Simulation summary

AgAlSeSO8 [Cm] / DFT-PBEsol / volume of the unit cell (24 atoms): 306.7 Å³
TaMo2Si2C5 [P3m1] / hybrid DFT (HSE06) / volume of the conventional unit cell (10 atoms): 119.2 Å³
WPO4F [C2/c] / DFT-PBEsol / cell volume (28 atoms): 375.6 Å³
TaWC2 [P63/mmc] / DFT (r2SCAN) / unit cell volume: 87.92 Å³ / number of formula units Z: 2
MoFeRh2 [I4/mmm] / DFT (r2SCAN) / unit cell volume (8 atoms): 110.2 Å³
Ni3TiTe5 [P-1] / r²SCAN+rVV10 / volume of the unit cell (72 atoms): 1587 Å³
EuCu18In9Ga7HfO36 [P3m1] / DFT (r2SCAN) / cell volume: 918.0 Å³ / number of formula units Z: 1
BeTe [F-43m] / GFN1-xTB (tight binding) / cell volume: 171.3 Å³ / number of formula units Z: 4
CsCl-type MnRh / PET-OMat-S (machine-learned potential) / volume of the conventional unit cell: 27.80 Å³ / number of atoms in the cell: 2 / volume per atom: 13.90 Å³
Cs2PdHg2H4 [I4/mmm] / DFT (r2SCAN) / cell volume V: 437.6 Å³ / number of atoms in the cell: 18 / volume per atom: 24.31 Å³
CaCd2Cl6 [C2/m] / DFT (r2SCAN) / volume of the unit cell: 486.4 Å³ / number of atoms in the cell: 18 / volume per atom: 27.02 Å³
Mg8SiGe3 [Pm-3m] / PET-MAD-S 1.6 (machine-learned potential) / conventional cell volume: 256.7 Å³ / number of formula units Z: 1 / volume per atom: 21.40 Å³